Calculated properties

When HfAl3 (space group Pm-3m) (on the lattice of HfIr3) is calculated with DFT-r2SCAN, the density of states within about 0.2 eV of the Fermi energy is 0.372 states/eV per atom and the Fermi velocity averaged over the Fermi surface is 8.803 10⁵ m/s.